With r2SCAN+rVV10, we obtain for PaZrBr5 (space group P2_1/m) a magnetization M of 0.28 Bohr magnetons per atom.
Calculations on LaCuV2O7Cl (space group P4/mmm) (fixed LaCuTa2O7Cl cell) with DFT-r2SCAN yield a magnetization M of 0.08 Bohr magnetons per atom.
With DFT-PBEsol, we obtain for a (101)-oriented Fe5AlSi4 surface (space group P4/mmm) (10.8 Å slab) a magnetization M of 0.25 Bohr magnetons per atom.
With DFT-r2SCAN, we obtain for Fe5Zn (space group Cmmm) a magnetization M of 2.18 Bohr magnetons per atom.
Calculations on Cs3Ni2Cl8 (space group C2) with r2SCAN+U+rVV10 yield a magnetization M of 0.00 Bohr magnetons per atom.
With DFT-r2SCAN, we obtain for the (110) surface of Sc5Co4Sn (space group P4/mmm) (8.7 Å film) (remark: doubtful) a magnetization M of 0.23 Bohr magnetons per atom.
Calculations on LaCeCd2As2O2 (space group P4mm) with DFT-r2SCAN yield a magnetization M of 0.12 Bohr magnetons per atom.
Calculations on MnIn2Te3Se (space group Pmm2) with r2SCAN+rVV10 yield a magnetization M of 0.00 Bohr magnetons per atom.
With r2SCAN+U, we obtain for Mg2VO3 (space group Immm) a magnetization M of 0.00 Bohr magnetons per atom.
With r2SCAN+rVV10, we obtain for Er2RhSi3 (space group P63/mmc) (remark: 4f moments left out) a magnetization M of 0.00 Bohr magnetons per atom.
With DFT-r2SCAN, we obtain for ScTi3N5 (space group Cmcm) a magnetization M of 0.00 Bohr magnetons per atom.
Calculations on Mn5W (space group C2/m) with AM05 yield a magnetization M of 0.83 Bohr magnetons per atom.
Calculations on Ti2N (space group P4/nmm) with DFT-r2SCAN yield a magnetization M of 0.00 Bohr magnetons per atom.
Calculations on MgGa2GeN4 (space group Pmn21) with DFT-HSE06 yield a magnetization M of 0.00 Bohr magnetons per atom.
Calculations on SrAgAuGe (space group Pmm2) with DFT-r2SCAN yield a magnetization M of 0.00 Bohr magnetons per atom.
With DFT-HSE06, we obtain for MnPS3 (space group C2/m) (remark: in its own antiferromagnetic order) a magnetization M of 0.00 Bohr magnetons per atom.